With DFT (r2SCAN), we obtain for Ag6In in R-3 an energy above hull of 50 meV/atom, a cohesive energy of 2.79 eV/atom, a states at Fermi level of 0.29 per eV per atom, an unenhanced Sommerfeld coefficient of 4.76 mJ/(mol K²) and a density of 10 g/cm³.
With DFT (r2SCAN), we obtain for PbCdK2 in Cmcm a vibrational entropy (50 K) of 52.0 J/(mol K), a vibrational entropy (100 K) of 107.6 J/(mol K), a vibrational entropy (200 K) of 172.4 J/(mol K), a vibrational entropy (298 K) of 211.6 J/(mol K), a vibrational entropy (600 K) of 280.8 J/(mol K) and a vibrational entropy (1000 K) of 331.6 J/(mol K).
Calculations on La8PtIn2 in C2/m with DFT (r2SCAN) yield an energy above hull of 34 meV/atom, a cohesive energy of 4.32 eV/atom, a states at Fermi level of 0.87 per eV per atom, an unenhanced Sommerfeld coefficient of 22.5 mJ/(mol K²), a density of 7.24 g/cm³ and a formation energy with spin-orbit coupling of -0.501 eV/atom.
With DFT (r2SCAN), we obtain for TiZr2HfO8 in Cmmm a lowest optical phonon at the zone centre (negative if imaginary) of 84.98 cm⁻¹, a mean linear thermal expansion coefficient at 300 K of 4.498 10⁻⁶/K, a mean Grüneisen parameter at 300 K of 1.132, a heat capacity at constant pressure at 300 K of 230.5 J/(mol K) and an entropy at 298.15 K of 222.0 J/(mol K).
With DFT (r2SCAN), we obtain for Be2TeSe in I-42d a volume at 300 K of 20.04 Å³/atom, a density at 300 K of 4.65 g/cm³, a static bulk modulus of 68 GPa, a bulk modulus at 0 K of 66 GPa, a bulk modulus at 300 K of 66 GPa and a heat capacity at constant pressure at 300 K of 82.4 J/(mol K).
With a learned potential, harmonic, at constant volume, on a structure that the potential relaxed and DFT didn't, we obtain for Rh3La5 in I-4 a harmonic heat capacity at 298 K by a learned potential of 196.0 J/(mol K).
Calculations on Pt2Te2Se in R-3m with r²SCAN+rVV10 yield an energy above hull of 23 meV/atom, a cohesive energy of 4.39 eV/atom, a states at Fermi level of 0.27 per eV per atom, an unenhanced Sommerfeld coefficient of 3.15 mJ/(mol K²), a density of 10.55 g/cm³ and a formation energy with spin-orbit coupling of -0.373 eV/atom.
Calculations on Zn2Rh5Cr in I4/mmm with DFT (r2SCAN) yield an energy above hull of 46 meV/atom, a cohesive energy of 4.45 eV/atom, a states at Fermi level of 0.64 per eV per atom, an unenhanced Sommerfeld coefficient of 12.08 mJ/(mol K²) and a density of 10.74 g/cm³.
With DFT-PBEsol, we obtain for LiZnN in F-43m a lowest optical phonon at the zone centre (negative if imaginary) of 340.4 cm⁻¹, a mean linear thermal expansion coefficient at 300 K of 13.52 10⁻⁶/K, a mean Grüneisen parameter at 300 K of 1.550, a heat capacity at constant pressure at 300 K of 58.23 J/(mol K) and an entropy at 298.15 K of 53.82 J/(mol K).
With DFT (r2SCAN), we obtain for Ag3Y3La2 in Immm an energy above hull of 53 meV/atom, a cohesive energy of 3.79 eV/atom, a states at Fermi level of 1.17 per eV per atom, an unenhanced Sommerfeld coefficient of 22.16 mJ/(mol K²) and a density of 6.64 g/cm³.
Calculations on NaZn13-type Co13La with DFT (r2SCAN) yield a cohesive energy of 4.68 eV/atom, a states at Fermi level of 0.87 per eV per atom, an unenhanced Sommerfeld coefficient of 28.6 mJ/(mol K²) and a density of 8.52 g/cm³.
Calculations on YRh2GeP in I4mm with PBEsol+DMFT yield an electronic heat capacity coefficient γ of 7.890 mJ/(mol K²).
With DFT (r2SCAN), we obtain for alpha-zirconium a superconducting gap of 0.21 meV, a gap spread of 36 %, a London penetration depth of 60 nm, a coherence length of 290 nm, a Sommerfeld coefficient with phonon enhancement of 2.6 mJ/(K² mol of formula units) and a states of both spins at Fermi level of 0.72 per eV per atom. In experiments on Zr (P63/mmc), the Sommerfeld coefficient is 2.785 mJ/(mol K²).
With r²SCAN+rVV10, we obtain for RhBa2N in P4/mmm an energy above hull of 5 meV/atom, a cohesive energy of 4.31 eV/atom, a states at Fermi level of 0.61 per eV per atom, an unenhanced Sommerfeld coefficient of 5.72 mJ/(mol K²) and a density of 5.37 g/cm³.
Calculations on Zn2Pd4Ca3 in C2/m with DFT (r2SCAN) yield an energy above hull of 37 meV/atom, a cohesive energy of 3.51 eV/atom, a states at Fermi level of 0.37 per eV per atom, an unenhanced Sommerfeld coefficient of 7.83 mJ/(mol K²) and a density of 6.01 g/cm³.
Calculations on Mn6MgP4 in P-6m2 with DFT (r2SCAN) yield an energy above hull of 25 meV/atom, a cohesive energy of 3.72 eV/atom, a states at Fermi level of 0.41 per eV per atom, an unenhanced Sommerfeld coefficient of 10.6 mJ/(mol K²) and a density of 5.62 g/cm³.
Calculations on Pd2YGeSi in P4/nmm with DFT (r2SCAN) yield an energy above hull of 44 meV/atom, a cohesive energy of 5.04 eV/atom, a states at Fermi level of 0.49 per eV per atom, an unenhanced Sommerfeld coefficient of 5.70 mJ/(mol K²) and a density of 7.54 g/cm³.
Calculations on Ru5NiY6 in Cmmm with DFT (r2SCAN) yield an energy above hull of 24 meV/atom, a cohesive energy of 5.39 eV/atom, a states at Fermi level of 0.55 per eV per atom, an unenhanced Sommerfeld coefficient of 15.4 mJ/(mol K²) and a density of 7.80 g/cm³.
With r²SCAN, harmonic, we obtain for InAg2BSe4 in I-4 a ratio of the lowest phonon gap's upper edge to its lower (1 if there is no gap) by r2SCAN of 2.1, a zero-point energy by r2SCAN of 32.7 meV per atom and a vibrational entropy at 298 K by r2SCAN of 309.6 J/(mol K).
Calculations on CoRu4Ga5 in P4/mmm with DFT (r2SCAN) yield an energy above hull of 35 meV/atom, a cohesive energy of 4.70 eV/atom, a states at Fermi level of 0.78 per eV per atom, an unenhanced Sommerfeld coefficient of 18.5 mJ/(mol K²) and a density of 10.24 g/cm³.
With DFT (r2SCAN), we obtain for Zn3MgSe4 in I-42m a volume at 300 K of 23.79 Å³/atom, a density at 300 K of 4.68 g/cm³, a static bulk modulus of 61 GPa, a bulk modulus at 0 K of 60 GPa, a bulk modulus at 300 K of 59 GPa and a heat capacity at constant pressure at 300 K of 188.8 J/(mol K).
Calculations on In5Bi2Te in Cm with r²SCAN+rVV10 yield an energy above hull of 45 meV/atom, a cohesive energy of 2.69 eV/atom, a states at Fermi level of 0.43 per eV per atom, an unenhanced Sommerfeld coefficient of 8.16 mJ/(mol K²), a density of 8.02 g/cm³ and a formation energy with spin-orbit coupling of -0.080 eV/atom.
Calculations on Sr3YRhO6 in R-3c with DFT (r2SCAN) yield a volume at 300 K of 14.40 Å³/atom, a density at 300 K of 5.77 g/cm³, a static bulk modulus of 117 GPa, a bulk modulus at 0 K of 114 GPa, a bulk modulus at 300 K of 111 GPa and a heat capacity at constant pressure at 300 K of 232 J/(mol K).
Calculations on dolomite-type BaSnB2O6 with DFT (r2SCAN) yield an isochoric heat capacity (50 K) of 33 J/(mol K), an isochoric heat capacity (100 K) of 74 J/(mol K), an isochoric heat capacity (200 K) of 128 J/(mol K), an isochoric heat capacity (298 K) of 161 J/(mol K), an isochoric heat capacity (600 K) of 212 J/(mol K) and an isochoric heat capacity (1000 K) of 234 J/(mol K).
With DFT (r2SCAN), we obtain for CuNi16La2 in R3m an energy above hull of 25 meV/atom, a cohesive energy of 4.66 eV/atom, a states at Fermi level of 1.02 per eV per atom, an unenhanced Sommerfeld coefficient of 46.0 mJ/(mol K²) and a density of 8.75 g/cm³.
With DFT (r2SCAN), we obtain for Ni5Sc in P6/mmm an isochoric heat capacity (50 K) of 30.6 J/(mol K), an isochoric heat capacity (100 K) of 82.2 J/(mol K), an isochoric heat capacity (200 K) of 124.8 J/(mol K), an isochoric heat capacity (298 K) of 137.4 J/(mol K), an isochoric heat capacity (600 K) of 146.4 J/(mol K) and an isochoric heat capacity (1000 K) of 148.2 J/(mol K).
With r²SCAN+rVV10, we obtain for amorphous Ge18Se29Te27S26 (remark: a learned potential made the glass) a vibrational entropy at 300 K of 4.87 k_B per atom and a zero-point energy of 29.6 meV/atom.
Calculations on Sc4Sb2PSe in P2/m with DFT (r2SCAN) yield an energy above hull of 55 meV/atom, a cohesive energy of 4.82 eV/atom, a states at Fermi level of 0.29 per eV per atom, an unenhanced Sommerfeld coefficient of 5.60 mJ/(mol K²), a density of 4.96 g/cm³ and a formation energy with spin-orbit coupling of -1.436 eV/atom.
With DFT (r2SCAN), we obtain for AlMgSi in Pnma an energy above hull of 77 meV/atom, a cohesive energy of 3.35 eV/atom, a states at Fermi level of 0.24 per eV per atom, an unenhanced Sommerfeld coefficient of 1.71 mJ/(mol K²) and a density of 2.51 g/cm³.
With PBEsol+DMFT, we obtain for PtNi in C2/m an electronic heat capacity coefficient γ of 16.676 mJ/(mol K²). In the lab, Pt0.5Ni0.5 (alloy, disordered fcc, Fm-3m) shows a Sommerfeld coefficient of 12.81 mJ/(mol K²) (polycrystal, disordered, low-temperature specific heat).
Calculations on BeHg3Te4 in P-43m with r²SCAN+rVV10 yield an isochoric heat capacity (50 K) of 104.8 J/(mol K), an isochoric heat capacity (100 K) of 152.0 J/(mol K), an isochoric heat capacity (200 K) of 180.8 J/(mol K), an isochoric heat capacity (298 K) of 189.6 J/(mol K), an isochoric heat capacity (600 K) of 196.8 J/(mol K) and an isochoric heat capacity (1000 K) of 198.4 J/(mol K).
Calculations on Mg2C (dimagnesium carbide) in Fm-3m with DFT (r2SCAN) yield a vibrational entropy (50 K) of 1.5 J/(mol K), a vibrational entropy (100 K) of 9.0 J/(mol K), a vibrational entropy (200 K) of 31.2 J/(mol K), a vibrational entropy (298 K) of 52.2 J/(mol K), a vibrational entropy (600 K) of 98.1 J/(mol K) and a vibrational entropy (1000 K) of 135.0 J/(mol K).